Computed values

At the r²SCAN level, Fe0.854B0.132Hf0.014 glass (remark: a learned potential made the glass) shows a vibrational entropy at 300 K of 3.19 k_B per atom and a zero-point energy of 44.8 meV/atom.

According to r²SCAN+rVV10, amorphous Si0.67B0.33O1.83 (remark: a learned potential made the glass) has a vibrational entropy at 300 K of 1.66 k_B per atom and a zero-point energy of 113 meV/atom.

According to r²SCAN+rVV10, amorphous Ga0.39Ta0.33Hf0.28O1.97 (remark: a learned potential made the glass) has a vibrational entropy at 300 K of 2.42 k_B per atom and a zero-point energy of 70.5 meV/atom.

At the r²SCAN+rVV10 level, amorphous silicon calcium oxynitride (Si0.71Ca0.29O0.437N0.849) (remark: a learned potential made the glass) shows a vibrational entropy at 300 K of 1.64 k_B per atom and a zero-point energy of 97.2 meV/atom.

According to r²SCAN, Fe0.73B0.16Cr0.06Si0.05 glass (remark: a learned potential made the glass) has a vibrational entropy at 300 K of 3.07 k_B per atom and a zero-point energy of 47.4 meV/atom.

At the r²SCAN+rVV10 level, amorphous Hf0.77La0.18Si0.05Ox (remark: a learned potential made the glass) shows a vibrational entropy at 300 K of 2.53 k_B per atom and a zero-point energy of 66.6 meV/atom.

According to r²SCAN, amorphous W60B40 (remark: a learned potential made the glass) has a vibrational entropy at 300 K of 3.05 k_B per atom and a zero-point energy of 57.2 meV/atom.

According to r²SCAN+rVV10, amorphous Si95N5 at 2.297 g/cm³ (remark: a learned potential made the glass) has a vibrational entropy at 300 K of 2.41 k_B per atom and a zero-point energy of 61.5 meV/atom.

According to r²SCAN+rVV10, amorphous Si0.54Na0.3B0.16O1.47 (remark: a learned potential made the glass) has a vibrational entropy at 300 K of 2.01 k_B per atom and a zero-point energy of 97.5 meV/atom.

According to r²SCAN+rVV10, amorphous silicon boron calcium oxynitride (Si0.88B0.06Ca0.06O0.456N0.969) (remark: a learned potential made the glass) has a vibrational entropy at 300 K of 1.35 k_B per atom and a zero-point energy of 109 meV/atom.

At the r²SCAN level, iron-cobalt-boron glass (40 at.% Fe, 30 at.% Co and 30 at.% B) (remark: a learned potential made the glass) shows a vibrational entropy at 300 K of 2.72 k_B per atom and a zero-point energy of 55.0 meV/atom.

At the r²SCAN+rVV10 level, amorphous silicon aluminum oxynitride (Si0.59Al0.41O0.735N0.706) (remark: a learned potential made the glass) shows a vibrational entropy at 300 K of 1.43 k_B per atom and a zero-point energy of 103 meV/atom.

According to r²SCAN, amorphous W0.56N0.39Si0.05 (remark: a learned potential made the glass) has a vibrational entropy at 300 K of 2.98 k_B per atom and a zero-point energy of 58.2 meV/atom.

At the r²SCAN+rVV10 level, amorphous Hf59La32Sr9 oxynitride with 30% N (remark: a learned potential made the glass) shows a vibrational entropy at 300 K of 2.83 k_B per atom and a zero-point energy of 59.5 meV/atom.

At the r²SCAN level, Fe0.72Zr0.13P0.09Co0.06 glass (remark: a learned potential made the glass) shows a vibrational entropy at 300 K of 3.61 k_B per atom and a zero-point energy of 36.5 meV/atom.

According to r²SCAN+rVV10, amorphous Sn0.78Al0.22Ox (remark: a learned potential made the glass) has a vibrational entropy at 300 K of 2.19 k_B per atom and a zero-point energy of 73.3 meV/atom.